Ba2MoO3F4 in Cc, holes | r²SCAN + spin-orbit coupling (remark: The holes are so heavy that they may hop rather than move in bands, which the calculation assumes) | highest power factor over relaxation time (300 K) 7.1 ×10¹⁰ W/(m K² s) | highest power factor over relaxation time (600 K) 8.4 ×10¹⁰ W/(m K² s) | highest power factor over relaxation time (900 K) 8.5 ×10¹⁰ W/(m K² s)
Al3Pt4Zr in R-3m, No. 166 | r2SCAN | nearest neighbours (Pt–Al) 2.49 Å | nearest neighbours (Zr–Pt) 2.90 Å
Ti2NiP5 in Pnma, (101) surface, ending in Ni over 2 P | r2SCAN | outer atoms move out from slab middle (Ni) -0.36 Å
MgZrN2 in I41/amd, -3% biaxial strain in the (001) plane | PBEsol | volume 11 Å³ per atom
beta-O3W in Pbcn, No. 60, at 9 GPa | SevenNet-0 (machine-learned potential) | lowest optical phonon at the zone centre (negative if imaginary) -98.66 cm⁻¹
wurtzite InSb, N_Sb, in the growth that favours it most | r²SCAN+rVV10 with HSE06 band edges | formation energy with Fermi level in mid gap 2.32 eV
HfNb2VC4 in P4/mmm | r²SCAN+SOC | volume 11 Å³ per atom
interface between PdSb and ZnO(0001) | r²SCAN with HSE06 band edges (remark: this method failed its lab check) | electron barrier 0.12 eV | hole barrier 2.38 eV
Li2O6PuSc in R3, No. 146 | r²SCAN+U | nearest neighbours (Li–O) 1.99 Å | nearest neighbours (Pu–O) 2.00 Å | nearest neighbours (Sc–O) 2.08 Å
AgS3ScSn in Pnma, No. 62 | r2SCAN | volume 23 Å³ per atom
CuGaMg2Se4 in I-42m, No. 121 | r2SCAN | refractive indices for light polarised (across c) 2.513 | refractive indices for light polarised (along c) 2.405
Ag3Au2Zn8 in R-3m, No. 166 | r2SCAN | states at the Fermi level 0.25 per eV per atom
Au2Ca2In3Mg in Cm, No. 8 | r2SCAN | mean Bader charge (Ca) 1.39 e | mean Bader charge (Mg) 1.44 e | mean Bader charge (Au) -1.76 e | mean Bader charge (In) -0.23 e
SeTe5W3 in Cm, No. 8 | optB88-vdW (remark: without LO-TO splitting) | highest zone-center phonon frequency 247 cm⁻¹
K3O8P2Pr in P2_1/m, No. 11 | r2SCAN | electrons per atom (filled shells, O 2p) 5.1 | band centre from the valence band top (filled shells, O 2p) -2.42 eV
HfPt9Zn2 in P4/mmm, No. 123 | r2SCAN | unscreened plasma energy of free electrons 4.62 eV | least unscreened plasma energy over polarisations 3.65 eV | sunlight absorbed by an opaque piece 38 % | daylight through a 10 nm film 12 % | width of hyperbolic range 0.00 eV | mean interband ε2 from 800 to 2500 nm 35
ordered Ge0.5Si0.5As in R3m, No. 160 | r²SCAN+rVV10 | volume 23 Å³ per atom
F6GaLiPb in P312, No. 149 | r2SCAN | hole mass (in the ab plane) 1.5 m_e | hole mass (along c) 0.85 m_e
FeIr3 (111) in Pm-3m, No. 221, terminated by FeIr3 over FeIr3 | r2SCAN | tensile surface stress averaged over directions 3.6 N/m
Co2Hf in Fd-3m, No. 227, Ni_Co, 1 in 16 | PBEsol | density of states within about 0.4 eV of the Fermi level 1.265 states/eV per atom | spin polarisation near the Fermi level -15.52 % | largest spin moment on one atom 0.381 μB
CrCsK2O4 in I-42m, No. 121 | r²SCAN+U | electron mass (in the ab plane) 2.4 m_e | electron mass (along c) 4.2 m_e
CaGeO3 wollastonite, O_i | HSE06 | transition level above valence band (+2/+1) 1.24 eV | transition level below conduction band (+2/+1) 4.25 eV | transition level above valence band (+1/0) 1.76 eV | transition level below conduction band (+1/0) 3.74 eV | transition level above valence band (0/-2) 2.86 eV | transition level below conduction band (0/-2) 2.63 eV
Mg0.5Ca0.5CN2 in R-3m, No. 166, random solid solution | r2SCAN | mean nearest neighbour distances (Mg–N) 2.24 Å | mean nearest neighbour distances (Ca–N) 2.43 Å
CdMg2S4Zn in P3m1, No. 156, +1.2% biaxial strain in the (0001) plane | HSE06 | volume 23 Å³ per atom